DFT results

PBEsol predicts that orthorhombic Sb₂O₃ (Fdd2) has a cell volume V of 942.1 Å³ and a number of formula units Z of 8.

r2SCAN predicts that orthorhombic LaAgSn₂ (Cmcm) has a conventional cell volume (16 atoms) of 430.4 Å³.

HSE06 gives triclinic Rb₂AgPS₄ (P1̄) a volume of the unit cell of 455.2 Å³ and a number of formula units Z of 2.

PET-OMAD-S (machine-learned potential) gives rhombohedral ordered Sn₀.₅Ge₀.₅ (R3̄m) a unit cell volume (hexagonal axes) of 345.2 Å³ and a number of atoms in the cell of 12.

PBE gives tetragonal ordered In₀.₇₅Ga₀.₂₅Se (I4̄2m) a volume of the unit cell (16 atoms) of 448.3 Å³.

r2SCAN predicts that Pr2GaTe (Cmcm) has a cell volume V of 482.6 Å³ and a number of atoms in the cell of 16.

PBEsol predicts that HfV8MoW2 (P3m1) has a cell volume V of 171.3 Å³ and a number of formula units Z of 1.

PBE gives AlInGa2Zn2O8 (C2/m) a cell volume of 315.0 Å³ and a number of atoms in the cell of 28.

r2SCAN gives cubic Sm₃Ga₅O₁₂ (Ia3̄d) a unit cell volume (160 atoms) of 1920 Å³ and a volume per atom of 12.00 Å³.

PBEsol predicts that BaNiCu2 (R-3m) has a unit cell volume (hexagonal axes) of 239.1 Å³ and a number of atoms in the cell of 12.

PET-OMat-S (machine-learned potential) predicts that Cd3ZnS4 (P3m1) has a cell volume of 197.2 Å³ and a number of atoms in the cell of 8.

r2SCAN+rVV10 predicts that monoclinic Na₃ReCl₇ (Cm) has a unit cell volume (Z = 2) of 603.2 Å³.

r2SCAN+rVV10 predicts that PaUO5 (Ima2) has a unit cell volume of 389.2 Å³ and a number of formula units Z of 4.

r2SCAN gives orthorhombic IrVO₄ (Pmmm) a unit-cell volume of 123.0 Å³ and a number of formula units Z of 2.

GFN1-xTB (tight binding) gives trigonal SnSi₂Ge₃ (P3m1) a unit-cell volume (6 atoms) of 147.6 Å³.

r2SCAN+rVV10 gives monoclinic TcO₃F (P2₁/c) a unit cell volume (20 atoms) of 307.8 Å³.